First-principles data

| crystal | symmetry | system | functional | remark | result |
|---|---|---|---|---|---|
| rhodium monotelluride | P2₁/c, No. 14 | - | r2SCAN | - | elastic stiffness C46 11.5 GPa |
| BiNiB3O7 | Aem2 | - | r2SCAN+U and HSE06 | signs depend on the cell's orientation | d15 6.2 pC/N; d24 8.2 pC/N; d31 1.7 pC/N; d32 2.2 pC/N; d33 3.6 pC/N |
| Li2MoF6 | P312 | - | MACE-MPA-0 (machine-learned potential) | - | elastic stiffness coefficient c44 9.42 GPa; Poisson's ratio (Hill) 0.309; polycrystalline longitudinal elastic wave velocity vl 3.794 km s⁻¹; isotropic aggregate VS 1.993 km s⁻¹; Debye temperature (elastic) 287.3 K |
| Mg₄Te₃S | Pmn2₁, No. 31 | - | r2SCAN and r2SCAN+rVV10 | signs depend on the cell's orientation | clamped-ion electro-optic coefficient r33 0.71 pm/V; clamped-ion electro-optic coefficient r51 -0.51 pm/V; clamped-ion electro-optic coefficient r42 -0.53 pm/V; clamped-ion electro-optic coefficient r23 -0.54 pm/V; clamped-ion electro-optic coefficient r13 -0.52 pm/V |
| A-site-ordered perovskite LaCu₃Fe₄O₁₂ | - | - | r2SCAN+U | - | elastic stiffness C11 343 GPa; elastic stiffness C12 138 GPa; elastic stiffness C44 103 GPa |
| Bi5Ru2O12 | C2/m | - | r2SCAN shifted to the HSE06 gap | - | n(589 nm) at 20° from c 2.78; 589 nm refractive index along an indicatrix axis inclined at 34° to a 3.91; refractive index at 589 nm in a direction 16° from the b axis 4.37 |
| Tl₂VIBr₅ | Imm2, No. 44 | - | r2SCAN+U+rVV10 | - | Néel temperature 2.7 K; mean-field critical temperature 3.8 K; TCW -5.4 K; energy span of the magnon dispersion 2.4 meV; speed of the fastest magnons 1.9 km s⁻¹; lowest magnon velocity 0.90 km s⁻¹ |
| Hf₂TaCN | R3m, No. 160 | on the lattice of Hf2ZrCN | r2SCAN | - | intrinsic resistivity at 300 K 36.2 μΩ·cm |
| RuI₂Br | Ama2, No. 40 | - | r2SCAN+rVV10 | - | m(Ru) 0.73 μ_B; m(Br) 0.03 μ_B |
| Fe₃PdPt₂ | Imma, No. 74 | - | r2SCAN | - | atomic volume 13.8 Å³/atom |
| Co(0001)/BaSO₄(001) stack | - | - | r2SCAN+rVV10 with HSE06 band edges | - | n-type Schottky barrier height 4.00 eV |
| Y₃ZnGa₃ | C2/m, No. 12 | - | r2SCAN | - | elastic stiffness C11 141 GPa; elastic stiffness C12 47.9 GPa; elastic stiffness C13 35.1 GPa; elastic stiffness C22 137 GPa; elastic stiffness C23 47.2 GPa; elastic stiffness C33 143 GPa |
| CuAu-ordered GaAlAs₂ | - | neutral vacancy on the As sublattice (VAs), As-rich | r2SCAN | - | formation enthalpy 4.17 eV |
| Bi2Sn2S5 | P-3m1 | - | r2SCAN+rVV10 | - | net magnetic moment μ 0.00 Bohr magnetons per atom |
| LiMgBO3 | P-1 | - | optPBE-vdW | - | computed band gap 5.01 eV |
| Re₃Se₄Br | P2₁/c, No. 14 | - | r2SCAN | - | electric field gradient Vzz at Br 38.1 ×10²¹ V/m²; ηQ(Br) 0.76; magnitude of the Br quadrupole coupling constant 284 MHz; highest zero-field quadrupole resonance frequency of the Br nuclei 155 MHz |
| Mg₃TaPt₄ | P4/mmm, No. 123 | - | r2SCAN | - | electric field gradient Vzz at Ta 3.51 ×10²¹ V/m²; ηQ(Ta) 0.00; magnitude of the Ta quadrupole coupling constant 269 MHz; highest zero-field quadrupole resonance frequency of the Ta nuclei 57.7 MHz |
| orthorhombic silicon diarsenide | Pbam, No. 55 | two-dimensional crystal, 3 layers | HISS | - | computed band gap 2.04 eV |
| CsZr2(AsO4)3 | R-3c | at 300 K | r2SCAN | - | cubic anharmonic force as a percentage of the harmonic force at classical thermal displacements 15 |
| C₁₅H₁₆O₃S | Pc, No. 7 | - | r2SCAN+rVV10 | - | number of electrons in occupied 2p states per C atom 2.8; C 2p-band center vs. VBM (occupied states) -5.22 eV; number of electrons in occupied 1s states per H atom 0.7; H 1s-band center vs. VBM (occupied states) -5.93 eV; number of electrons in occupied 2p states per O atom 4.4; O 2p-band center vs. VBM (occupied states) -4.25 eV |
| neighborite (sodium magnesium trifluoride) | - | electron transport | HSE06 + SOC | - | thermoelectric power (TEP) at 900 K with doping of 1e+18 per cubic centimetre -558 μV/K; thermoelectric power (TEP) at 900 K with doping of 1e+19 per cubic centimetre -361 μV/K; thermoelectric power (TEP) at 900 K with doping of 1e+20 per cubic centimetre -175 μV/K |
| NiPt₃Al | Cmcm, No. 63 | - | r2SCAN | - | μ_0M_s 0.20 T; spin polarisation P(EF) -36 % |
| MnCu₆Sn | Amm2, No. 38 | - | r2SCAN | - | net magnetic moment μ 0.00 Bohr magnetons per atom |
| CaYSi₂ | Amm2, No. 38 | - | r2SCAN | - | compression modulus 74 GPa |
| ScTiTaO₆ | P4₂nm, No. 102 | - | r2SCAN | - | average Sc Bader charge 2.14 e; average Ti Bader charge 2.39 e; average Ta Bader charge 3.05 e; average O Bader charge -1.26 e |
| Ba₂IrSi | P-3m1, No. 164 | - | r2SCAN | - | absorptive part of the interband relative permittivity at 3 eV 10; absorptive part of the interband relative permittivity at 5 eV 6.5 |
| barium silicide | - | (010) slab, about 8 Å thick, with La for the outermost Ba | PBEsol | - | density of electronic states g(E) within roughly 0.2 eV on either side of the Fermi level 0.422 states/eV per atom |
| Rh2AlSi2 | P-3m1 | - | HSE06 | - | wavenumber of the lowest-lying optical phonon at the Brillouin zone centre (negative if imaginary) 161.7 cm-1 |
| Al₆Ge₅ | R-3c, No. 167 | C replacing Al (CAl), 2.78% C | PBEsol | - | a 11.38 Å; lattice parameter c 11.54 Å; relative variation of the volume per atom -1.563 % |
| ScCo3Ge2 | P6/mmm | - | r2SCAN | - | electric field gradient Vzz at Sc 0.13 ×10²¹ V/m²; ηQ(Sc) 0.38; magnitude of the Sc quadrupole coupling constant 0.703 MHz; highest zero-field quadrupole resonance frequency of the Sc nuclei 0.149 MHz; electric field gradient Vzz at Co 4.55 ×10²¹ V/m²; ηQ(Co) 0.82 |
| LaNi₂Al₉ | I4₁/amd, No. 141 | - | r2SCAN | - | reflectivity for light of wavelength 450 nm 62 %; reflectivity for light of wavelength 550 nm 66 %; reflectivity for light of wavelength 633 nm 64 %; reflectivity for light of wavelength 650 nm 65 % |
| Hf₃ZrSe₃Te₅ | P3m1, No. 156 | at 2 GPa | r2SCAN+D3(BJ) | - | computed band gap 0.00 eV |